Computed values

Zr2Hf6C (space group Pmn21); r²SCAN; cell volume V: 373.1 Å³; number of atoms in the cell: 18
AgCa (space group Cmcm); r²SCAN; unit-cell volume: 214.4 Å³; number of formula units Z: 4
Pb4CaTe5 (space group I4/m); PET-OMat-S (machine-learned potential); unit cell volume (20 atoms): 700.1 Å³
KPF6 (space group P-3m1); r²SCAN+rVV10; cell volume V (16 atoms): 259.8 Å³
Rh3P3I5F (space group P31m); HSE06+D3(BJ); unit cell volume: 276.0 Å³; number of atoms in the cell: 12
Pd2Sn (space group Pnma); r²SCAN; conventional cell volume: 201.7 Å³; number of atoms in the cell: 12
MgZn3S4 (space group R3m); PBEsol; cell volume (hexagonal axes): 480.4 Å³; number of atoms in the cell: 24; volume per atom: 20.02 Å³
AuKO2 (space group C2/m); r²SCAN+rVV10; unit cell volume: 130.0 Å³; number of formula units Z: 2